DFT results

The (100) surface of Nb8In (I4/mmm) (9.8 Å film) was studied in GGA-PBEsol, where its density of states within about 0.2 eV of the Fermi energy equals 1.197 states/eV per atom.
Within SCAN, MoPt2 (I4/mmm) (remark: doubtful: the average over energy may be far from the value at the Fermi level itself, and can even change the other way) is found to have a density of states within about 0.2 eV of the Fermi energy of 0.560 states/eV per atom.
GdY2Ag3In3 (Amm2) was studied in GGA-PBEsol, where its density of states within about 0.2 eV of the Fermi energy equals 0.462 states/eV per atom, its spin polarization near E_F equals -6.94 % and its maximum local spin moment equals 6.814 μB.
Within vdW-DF-cx, Ta4WC5 (C2/m) is found to have a density of states within about 0.2 eV of the Fermi energy of 0.327 states/eV per atom.
SrAgCuZn (R3m) was studied in r2SCAN+D3(BJ)-ATM, where its density of states within about 0.2 eV of the Fermi energy equals 0.420 states/eV per atom and its average Fermi velocity equals 7.776 10⁵ m/s.
Within AM05+SOC, 1T-vanadium diselenide (P-3m1) (uniaxially strained by -1% along [0001]) is found to have a density of states within about 0.2 eV of the Fermi energy of 0.629 states/eV per atom, a maximum local spin moment of 0.665 μB and a magnitude of the largest atomic orbital magnetic moment of 0.006 μB.
Within HSE12s+SOC, Y2In2S (R-3m) is found to have a density of states within about 0.2 eV of the Fermi energy of 0.498 states/eV per atom.
Within HSE, MgZr3O (Cmcm) is found to have a density of states within about 0.2 eV of the Fermi energy of 0.418 states/eV per atom.
Within LDA, TiAu4 (I4/m) is found to have a density of states within about 0.2 eV of the Fermi energy of 0.729 states/eV per atom.
GaTe (R-3m) (+1.5% uniaxial strain along [11-20]) was studied in rev-vdW-DF2, where its density of states within about 0.2 eV of the Fermi energy equals 0.018 states/eV per atom.
Within AM05, Zr2FeRh (P4/mmm) is found to have a density of states within about 0.2 eV of the Fermi energy of 0.712 states/eV per atom, an average Fermi velocity of 3.972 10⁵ m/s, a spin polarization near E_F of 30.22 % and a maximum local spin moment of 0.991 μB.
Within HISS+SOC, the (100) facet of HfRuPtSi2 (I-4m2) (slab thickness = 3.9 Å) (remark: doubtful) is found to have a density of states within about 0.2 eV of the Fermi energy of 0.252 states/eV per atom.
Mg5Pt3 (Cmmm) was studied in r²SCAN, where its density of states within about 0.2 eV of the Fermi energy equals 0.284 states/eV per atom.
Fe4PtPdNi2 (Cmmm) (pressure: 10 GPa) was studied in r²SCAN, where its density of states within about 0.2 eV of the Fermi energy equals 0.574 states/eV per atom, its spin polarization near E_F equals -52.91 %, its Hill-averaged shear modulus G_H equals 88.40 GPa, its polycrystalline Young's modulus (Hill) equals 236.1 GPa, its maximum local spin moment equals 3.050 μB and its ν_H equals 0.335.
Within GGA-PBEsol, NbWGaC (Pm) is found to have a density of states within about 0.2 eV of the Fermi energy of 0.451 states/eV per atom.
Rh6IrPt (P4/mmm) was studied in GGA-PBEsol, where its density of states within about 0.2 eV of the Fermi energy equals 1.245 states/eV per atom.